First-principles data

crystal; space group; system; functional; result
BSe (boron monoselenide); Fmm2; 2D form, 3 layers; PET-MAD-S 1.6+D3(BJ) (machine-learned potential); cleavage energy E_cl 0.34 J/m²
Ba2Ir3O10; C2/m; -; r²SCAN; net magnetization 0.00 μB per atom
Ba2CaO2Cl2; I4/mmm; -; r²SCAN; hole effective mass in the ab plane 1.0 m₀
ScZr2Zn6; P6/mmm; -; r²SCAN; "absorption cross section per unit volume of a small sphere in water from 400 to 700 nm 20 μm²/μm³; absorption cross section per unit volume of a small sphere in water from 700 to 1350 nm 6.9 μm²/μm³"
Cu2InS3; Cc; -; r²SCAN; "second-order elastic constant C44 20.3 GPa; second-order elastic constant C55 22.4 GPa; second-order elastic constant C66 30.4 GPa; second-order elastic constant C15 11.8 GPa; second-order elastic constant C25 -11.3 GPa; second-order elastic constant C35 0.2 GPa"
LaPd3Au2; P6/mmm; -; r²SCAN; formation enthalpy -0.65 eV/atom
LaFeGe3; I4mm; -; r²SCAN; net magnetization 0.24 μB per atom
BaPdSn6; P4/mmm; -; r²SCAN; "average Bader volume per Ba atom 30.7 Å^3; average Bader volume per Pd atom 21.7 Å^3; average Bader volume per Sn atom 30.1 Å^3"
Mg2InSbN4; Pmn21; at 300 K; r²SCAN; "upper cut-off frequency enclosing 50% of the integrated spectral thermal conductivity κ(ω) 68 cm⁻¹; upper cut-off frequency enclosing 90% of the integrated spectral thermal conductivity κ(ω) 144 cm⁻¹"
ScFeZn4; F-43m; -; r²SCAN; "unscreened Drude ħω_p 2.25 eV; lowest-energy plasmon 13.42 eV; LSPR quality factor −ε′/ε″ (λ = 633 nm) 0.12; solar absorptance α_s (opaque) 41 %; visible light transmission (VLT) through a 10 nm film 21 %; average interband dielectric loss factor ε″ over the 800–2500 nm band 42"
(001) NbCoAs surface; Pnma; Nb termination above As; r²SCAN; work function φ 3.99 eV
GdFe2; F-43m; -; GGA-PBEsol; "electronic density of states near the Fermi level (within about 0.2 eV) 1.105 states/eV per atom; spin polarization P close to the Fermi level -13.25 %; largest local spin magnetic moment μ_spin 7.267 μB"